DFT results

| compound | space group | theory | result |
|---|---|---|---|
| D03 W₃Ta | - | r²SCAN | volume of the unit cell 261.0 Å³; number of formula units Z 4; volume per atom 16.31 Å³ |
| TiFeCu₂S₄ | P-4m2, tetragonal | HSE06 | volume of the unit cell (Z = 1) 154.6 Å³ |
| WSeS | P-3m1, trigonal | r2SCAN+rVV10 | volume of the unit cell 116.2 Å³; number of formula units Z 2 |
| GaPt₂Ni₃ | Cmmm, orthorhombic | PET-OMat-S (machine-learned potential) | volume of the unit cell 155.5 Å³; number of formula units Z 2 |
| Pd₄HoGe₃ | P4/mmm, tetragonal | r²SCAN | volume of the unit cell (8 atoms) 139.2 Å³ |
| CrTi₃N₄ | Cmmm, orthorhombic | r²SCAN | volume of the unit cell (Z = 2) 150.2 Å³; volume per atom 9.389 Å³ |
| CoRh₅ | P-3m1, trigonal | rVV10 | volume of the unit cell 83.97 Å³; number of formula units Z 1 |
| Al₂In₆Te₇S | Amm2, orthorhombic | PBE | volume of the unit cell (32 atoms) 1010 Å³ |
| KZnO₂Cl₃ | P2₁/c, monoclinic | r2SCAN+rVV10 | volume of the unit cell (28 atoms) 706.4 Å³ |
| GeO2 | P6422 | LDA | volume of the unit cell (Z = 3) 144.8 Å³; volume per atom 16.09 Å³ |
| PtGeS | Pca21 | r2SCAN+rVV10 | volume of the unit cell 203.3 Å³; number of formula units Z 4 |
| In₄Pt₅Th₂ | I4/mmm, tetragonal | r²SCAN | volume of the unit cell (22 atoms) 479.8 Å³ |